First-principles data

| Compound | Symmetry | System | Functional | Remark | Result |
|---|---|---|---|---|---|
| CaPrO₄B | Pnma | - | r²SCAN | - | minimum B–O interatomic distance 1.38 angstrom; minimum Ca–O interatomic distance 2.20 angstrom; minimum Pr–O interatomic distance 2.30 angstrom |
| Sr₃Ga₃Ge₂TaO₁₄ | P321 | - | GGA-PBEsol | without LO-TO splitting | highest-frequency Γ mode without LO–TO splitting 800 cm^-1 |
| Ba₂Cs₂AsSb | P4mm | - | SCAN+rVV10 | doubtful | orientationally averaged effective hole mass (harmonic average) 0.927 m_0 |
| Bi₂GeS₄ | R3̄m | vacancy on the bismuth sublattice (VBi), under the most favorable growth conditions for the defect | r2SCAN+rVV10 with HSE06 band edges | further charges may be stable; By its imaginary polar vibration the perfect crystal would distort at 0 K, and these numbers are for the undistorted form | defect formation energy with EF halfway between the VBM and CBM 0.68 eV |
| AmRa₂B₆O₁₂ | R3̄ | - | r²SCAN | - | Vzz at the Ra nucleus 26.1 ×10²¹ V/m²; electric field gradient asymmetry η at the radium nucleus 0.00; Vzz at the B nucleus 2.51 ×10²¹ V/m²; electric field gradient asymmetry η at the boron nucleus 0.64; magnitude of e²qQ/h at the B site 2.46 MHz; highest B NQR frequency 1.31 MHz |
| CdSnS2 | C2/m | on the lattice of PbSnS2 | r²SCAN | - | mean NN distance 2.777 angstrom; average of the 6 shortest interatomic distances from the Cd site 2.898 angstrom |
| Sc-Zr-Ti compound ScZrTi | P3̄m1 | - | r²SCAN | - | unscreened plasma energy of the conduction electrons 2.96 eV; lowest of the three principal unscreened plasma energies 1.92 eV; energy of the lowest plasmon mode 15.25 eV; plasmonic figure of merit −ε′/ε″ at 633 nm 0.13; percentage of solar radiation absorbed by an opaque slab 40 %; daylight transmittance of a 10 nm film 20 % |
| YAlS₃ (yttrium aluminum sulfide) | R3̄ | - | r²SCAN | - | E above hull 108 meV/atom; atomization energy per atom 5.05 eV per atom; D_calc 3.33 g/cc |
| NiCu2In4 | R-3m | +2% biaxial strain in the (0001) plane | GGA-PBEsol | - | atomic volume 19 Å^3/atom |
| YbPtZn | Pnma | - | r²SCAN | - | imaginary part of the interband dielectric function at 3 eV 11; imaginary part of the interband dielectric function at 5 eV 5.4 |
| CdI2-type silicon disulfide | P3̄m1 | - | r²SCAN | - | orientationally averaged effective hole mass (harmonic average) 0.477 m_0 |
| VRb₂Cl₃F | Immm | +2.4% axial strain in the [001] direction | mBEEF | not the ground state | net magnetic moment μ 0.4 μB per atom |